DFT results

The (100) surface of BaDy2S4 (Pnma) (ending in Ba over S) was studied in r2SCAN+rVV10 (remark: 4f levels left out), where its tensile surface stress averaged over directions equals -0.1 N/m.

The (100) surface of C8HN4O2Rb (P21/c) (ending in OH over RbCN2) was studied in r2SCAN+rVV10, where its tensile surface stress averaged over directions equals 0.1 N/m.

Cu2Fe2Ge4O13 (100) (No. 11) (O-terminated, with a half-occupied layer of Ge, 2 O, a half-occupied layer of Ge, a half-occupied layer of Ge and Ge beneath) was studied in r2SCAN+U, where its tensile surface stress averaged over directions equals 2.0 N/m.

Within r²SCAN, Mg3Au (0001) (No. 194) (Mg-terminated, with MgAu beneath) is found to have a tensile surface stress averaged over directions of 1.4 N/m.

Within r²SCAN, ErPt2Si2 (101) (No. 139) (terminated by a half-occupied layer of Er, with Pt beneath) is found to have a tensile surface stress averaged over directions of 1.2 N/m.

Within r2SCAN+rVV10, TlBiTe2 (10-11) (No. 166) (terminated by a half-occupied layer of Tl, with Te beneath) is found to have a tensile surface stress averaged over directions of 0.2 N/m.

The (11-20) surface of CdZnSe2 (R3m) (ending in CdZnSe2 over CdZnSe2) was studied in r2SCAN+rVV10, where its tensile surface stress averaged over directions equals 0.5 N/m.

Within r²SCAN, the (100) surface of InN (F-43m) (ending in half a plane of In over N) is found to have a tensile surface stress averaged over directions of -0.7 N/m.

Within r²SCAN, the (111) surface of cubic perovskite BaNbO3 (Pm-3m) (ending in half a plane of Nb over BaO3) is found to have a tensile surface stress averaged over directions of -1.7 N/m.

rock-salt PbPo (111) (terminated by a half-occupied layer of Po, with Pb beneath) was studied in r2SCAN+rVV10, where its tensile surface stress averaged over directions equals 0.3 N/m.

Within r2SCAN+U, Y2V2O7 (010) (No. 2) (O-terminated, with O and YV beneath) is found to have a tensile surface stress averaged over directions of 0.1 N/m.

TmPdAl (100) (No. 62) (Tm-terminated, with Al beneath) was studied in r²SCAN, where its tensile surface stress averaged over directions equals 1.1 N/m.